Computed values

Zr2Ni6Rh (C2/m)
functional: r2SCAN
cell volume V (Z = 2): 237.2 Å³

IrCoSi$_{4}$ (iridium cobalt silicide) (R$\bar{3}$m)
functional: MACE-MPA-0 (machine-learned potential)
conventional cell volume (hexagonal axes): 256.8 Å³
number of formula units Z: 3

Zr4AuCu (I422)
functional: EAM (force field)
cell volume (Z = 2): 247.2 Å³

PbNbF$_{6}$ (lead niobium fluoride) (Fm$\bar{3}$m)
functional: r²SCAN+SOC
cell volume: 707.5 Å³
number of formula units Z: 4

Cr$_{2}$Co$_{2}$C (chromium cobalt carbide) (C2/m)
functional: PBEsol
volume of the unit cell: 98.97 Å³
number of atoms in the cell: 10
volume per atom: 9.897 Å³

intermetallic Y$_{3}$Mg$_{3}$AgZn$_{2}$ (P$\bar{6}$2m)
functional: r2SCAN
unit cell volume (Z = 1): 206.5 Å³

lutetium scandium oxide (LuScO$_{3}$) (P6$_{3}$cm)
functional: r2SCAN
volume of the conventional unit cell: 387.3 Å³
number of atoms in the cell: 30

SiGeO4 (Cmmm)
functional: rigid-ion Morse (force field)
cell volume: 106.4 Å³
number of formula units Z: 2

antiperovskite Co3SnC (Pm-3m)
functional: PBEsol
cell volume (5 atoms): 54.84 Å³

BaGe$_{7}$P$_{10}$ (P1)
functional: r2SCAN
unit-cell volume (Z = 1): 398.4 Å³

cubic CsPbBr3 (Pm-3m)
functional: MACE-MPA-0 (machine-learned potential)
cell volume: 217.4 Å³
number of formula units Z: 1

Ba2LaFe2O6F (P4/nmm)
functional: r²SCAN+U
unit cell volume: 341.0 Å³
number of formula units Z: 2

Mg2AuIn (P4/mmm)
functional: mBEEF
volume of the conventional unit cell (4 atoms): 76.78 Å³

intermetallic La$_{2}$Cu$_{4}$Ga$_{3}$Sn (P$\bar{4}$m2)
functional: r2SCAN
volume of the conventional unit cell (Z = 1): 190.6 Å³
volume per atom: 19.06 Å³

NaHfI5 (C2/m)
functional: r2SCAN
cell volume: 1186 Å³
number of formula units Z: 4

Bi2TeS2 (R3m)
functional: r²SCAN+rVV10
unit cell volume (hexagonal axes): 432.0 Å³
number of atoms in the cell: 15